We ran rVV10 on TaPt2S3TeSe2 (Cm) and found that its mean density of states in a window of roughly ±0.4 eV centred on E<sub>F</sub> is 0.410 states/eV per atom, its G<sub>Hill</sub> is 22.13 GPa, its polycrystalline Young's modulus (Hill) is 56.51 GPa, its max. Γ phonon freq. (computed cell) is 353.2 cm-1, its mixing enthalpy with respect to Cm TaPt<sub>2</sub>S<sub>3</sub>Se<sub>3</sub> and Cm TaPt<sub>2</sub>S<sub>3</sub>Te<sub>3</sub> is -22.09 meV/atom and its Voigt-Reuss-Hill Poisson ratio ν<sub>VRH</sub> is 0.277. We ran optPBE-vdW on YMnFeSi2 (F222) (F222 order) and found that its mean density of states in a window of roughly ±0.4 eV centred on E<sub>F</sub> is 0.751 states/eV per atom, its spin polarisation near the Fermi level is -34.53 % and its largest atomic spin magnetic moment is 1.884 Bohr magnetons.